[HISS] MgCo5Ga4 (P4/mmm), (110) surface, 8.1 Å film (remark: doubtful: it includes the strain energy of another functional's geometry): surface energy σ = -0.56 J/m2
[r2SCAN+rVV10] Ag(001) on BeAl2O4(100) (olivine structure) (remark: this method failed a lab check: a work of adhesion's change between two substrates): interface separation energy = 1.22 J/m2, Wad (capped at 2γ_metal) = 1.22 J/m2, contact angle = 93 °
[DFT (r2SCAN)] Y3Ru2Tl (P4/mmm, no. 123): main component Vzz of the EFG tensor at Ru = 2.57 ×10²¹ V/m², ηQ(Ru) = 0.00, magnitude of CQ(Ru) = 28.6 MHz, highest Ru NQR frequency = 8.59 MHz, main component Vzz of the EFG tensor at Tl = -10.9 ×10²¹ V/m², ηQ(Tl) = 0.00
[hybrid DFT (HSE06)] antimony phosphate (SbPO4) (Pnma, no. 62): calculated lowest direct bandgap = 5.47 eV, calculated band gap including spin-orbit coupling = 5.06 eV, calculated lowest direct energy gap with spin–orbit effects = 5.36 eV
[r2SCAN with spin–orbit coupling] Zn2Ge2As3P (C2), holes (remark: The undoped crystal's own electrons and holes change the coefficient by 10 μV/K or more up to 10¹⁸ per cm³ at 900 K, and the second set's often at heavier doping and lower temperature too. Those values hang on the gap, and on giving electrons and holes the same relaxation time. r2SCAN usually makes a gap too narrow. HSE06 gives these bands a gap of 1.30 eV): peak relaxation-time-normalized power factor at 300 K with S at least 100 μV K⁻¹ in absolute value = 7.5 ×10¹⁰ W/(m K² s), peak relaxation-time-normalized power factor at 600 K with S at least 100 μV K⁻¹ in absolute value = 32 ×10¹⁰ W/(m K² s)
[hybrid DFT (HSE06)] Rb3PdH5 (P4/mbm, no. 127): calculated band gap = 3.80 eV
[r2SCAN+U] Rb8Co3O8 (C2/m): calculated lowest direct bandgap = 2.33 eV
[DFT (r2SCAN)] ZrMoGe2Si2 (C2/m, no. 12): heat of formation = -0.25 eV/atom
[hybrid DFT (HSE06)] rhombohedral Sb (R-3m), -3% biaxial strain in the (10-10) plane: calculated band gap = 0.00 eV [lab value: unstrained Sb (amorphous): band gap 0.1 eV]
[DFT (r2SCAN)] BaPtAs2 (Cmcm, no. 63): density = 8.52 g/cm3
[DFT (r2SCAN)] Y3Pd4Zn7 (C2/m, no. 12): shortest Pd–Zn distance = 2.53 Å, nearest-neighbour Zn–Zn distance = 2.54 Å, shortest Y–Pd distance = 2.89 Å
[DFT (r2SCAN)] UNTe (P4/nmm, no. 129): heat of formation = -1.45 eV/atom
[r2SCAN+rVV10] hexagonal close-packed Os(0001)/tetragonal TaTe4(100): work of separation per unit area = 1.49 J/m2, minimum atom–atom distance between film and substrate = 2.60 Å, contact potential difference = 0.65 eV
[r2SCAN with spin–orbit coupling] V2RhPd (P4/mmm, no. 123): m_orb(V) for M ∥ c = -0.010 Bohr magnetons, orbital moment μL of V for spins parallel to the a axis = -0.007 Bohr magnetons
[hybrid DFT (HSE06)] (010) C8H10Cl2MnN4O2 surface (C2/c, no. 15), terminated by 2 Cl, with 4 H (out of C2H4N2), 2 H, 2 O (out of MnC2H2O2), MnC2H2 (out of MnC2H2O2), C2N2 (out of C2H4N2) and 2 C beneath, from the bulk band edges: surface electron affinity (EA) = 4.15 eV
[r2SCAN+rVV10] Al2AmCl8 (P2/c, no. 13): heat of formation = -2.06 eV/atom
[DFT (r2SCAN)] RhPt2Sn4 (R-3m, no. 166): shear elastic modulus = 43.6 GPa, Young's modulus (Y) = 117 GPa, Poisson ratio (ν) = 0.35, density = 11 g/cm3, bulk modulus (K) = 126 GPa, universal anisotropy = 0.47
[r2SCAN+U] iron antimonate (FeSbO4) (Cmmm, no. 65), (010) surface, O-terminated, with FeSbO2 beneath: filled surface-state level above Ev = 0.15 eV, direction-averaged surface stress (tensile positive) = 1.9 N/m
[r2SCAN with HSE06 band edges] NbSi2 on InAlP2(110) (remark: this method failed a lab check: a barrier's change between two contacts on one III–V crystal; this method failed a lab check: a barrier's change between two nitrides or other such compounds on Si or Ge): electron injection barrier = 0.961 eV, hole injection barrier = 1.27 eV
[DFT (r2SCAN)] amorphous Si-B-P-O (cation ratio Si:B:P = 43:40:17) (remark: a learned potential made the glass): zero-frequency dielectric constant = 3.804
[hybrid DFT (HSE06)] SrCa2P2 (P-3m1), Ca vacancy: charge-state transition level (+4/+3) referenced to the VBM = 0.27 eV, charge-state transition level (+4/+3) under the CBM = 2.05 eV, charge-state transition level (+3/+2) referenced to the VBM = 0.34 eV, charge-state transition level (+3/+2) under the CBM = 1.98 eV, charge-state transition level (+2/−2) referenced to the VBM = 0.68 eV, charge-state transition level (+2/−2) under the CBM = 1.64 eV
[r2SCAN+rVV10 shifted to the HSE06 gap] La3GeS6 (Cmc21, no. 36): calculated optical absorption onset relative to Eg = 0.21 eV, direct optical absorption onset E_onset at 10 μm⁻¹ = 0.80 eV, direct optical absorption coefficient α at λ = 589 nm = 5.0 per μm, theoretical maximum power conversion efficiency of a 0.5 μm thick solar cell from direct absorption = 9.5 %
[vdW-DF-C09] Li2ZnSnS4 (I-42m, no. 121): lowest optical phonon frequency at Γ (imaginary shown as negative) = 90.33 1/cm
[r2SCAN+U] BaMn2V2O8 (R-3, no. 148): hole effective mass in the ab plane = 2.6 mₑ